Computed values

HfSi in Cmcm, No. 63
functional: PBEsol
cell volume: 155.8 Å³
number of formula units Z: 4
volume per atom: 19.48 Å³

AlW in Fd$\bar{3}$m, No. 227
functional: EAM (force field)
conventional cell volume: 277.4 Å³
number of formula units Z: 8
volume per atom: 17.34 Å³

Cd$_2$S$_3$Zn in I$\bar{4}$m2, No. 119
functional: PET-OMat-S (machine-learned potential)
volume of the unit cell (Z = 2): 288.4 Å³

K$_2$O$_2$ in Cmce, No. 64
functional: r2SCAN
cell volume V (Z = 4): 300.5 Å³

AsBi$_3$La$_6$Sb$_2$ in C2, No. 5
functional: r2SCAN
conventional cell volume (Z = 2): 843.8 Å³

Cu$_3$In$_2$Ni$_3$ in R$\bar{3}$m, No. 166
functional: PBE
unit cell volume (hexagonal axes): 329.4 Å³
number of atoms in the cell: 24

CsCl-type AgLa
functional: PBE
volume of the unit cell (2 atoms): 56.24 Å³

MoWIr4Cd2 in P4/mmm
functional: PET-OMat-S (machine-learned potential)
conventional cell volume: 128.7 Å³
number of formula units Z: 1

In3GaP4 in P3m1
functional: LDA
cell volume: 188.7 Å³
number of formula units Z: 1
volume per atom: 23.59 Å³

Mg₄SSeTe₂ in P4mm, #99
functional: PBE
unit-cell volume: 186.2 Å³
number of formula units Z: 1

F$_6$Fe$_2$Li in C2, No. 5
functional: r2SCAN+U
cell volume: 197.6 Å³
number of atoms in the cell: 18
volume per atom: 10.98 Å³

La2ZrO5 in Pnma
functional: r2SCAN+rVV10
conventional cell volume: 497.0 Å³
number of formula units Z: 4
volume per atom: 15.53 Å³

Li$_2$NbO$_6$Ta in R3, No. 146
functional: PET-OMAD-S (machine-learned potential)
unit cell volume (hexagonal axes): 315.1 Å³
number of atoms in the cell: 30
volume per atom: 10.50 Å³

ScIn3O3 in C2/m
functional: r2SCAN
cell volume: 2359 Å³
number of atoms in the cell: 140

Fe$_6$SnZn in P2/m, No. 10
functional: MACE-MPA-0 (machine-learned potential)
unit cell volume: 107.9 Å³
number of formula units Z: 1

Fe$_6$PdPt in P4/mmm, No. 123
functional: EAM (force field)
unit-cell volume (8 atoms): 98.42 Å³
volume per atom: 12.30 Å³